Computed values

[r2SCAN meta-GGA] tetragonal ZnZr4Sc in P4/mmm, tetragonal: shear elastic modulus = 36.3 GPa, Young modulus = 95.5 GPa, ν = 0.31, ρ = 5.96 g cm⁻³, incompressibility K = 85.8 GPa, universal anisotropy index A^U = 1.3
[r2SCAN meta-GGA] UIrGe in Pnma: shear elastic modulus = 54 GPa, Young modulus = 145 GPa
[r2SCAN+rVV10] spinel CdDy2S4: shear elastic modulus = 23 GPa, Young modulus = 64 GPa
[r2SCAN meta-GGA] cubic Ga12IrCa4 in Im-3m, cubic: shear elastic modulus = 31.5 GPa, Young modulus = 81.7 GPa, ν = 0.30, ρ = 6.07 g cm⁻³, incompressibility K = 67.0 GPa, universal anisotropy index A^U = 0.01